Computed values

Formula & System & Functional & Seebeck coefficient at 600 K (doping 1e+18 per cm³) [μV/K] & Seebeck coefficient at 600 K (doping 1e+19 per cm³) [μV/K] & Seebeck coefficient at 600 K (doping 1e+20 per cm³) [μV/K] & Seebeck coefficient at 600 K (doping 1e+21 per cm³) [μV/K] \\
\hline
defect chalcopyrite HgAl2S4 & positive charge carriers (holes) & r²SCAN+SOC & 816 & 618 & 420 & 223 \\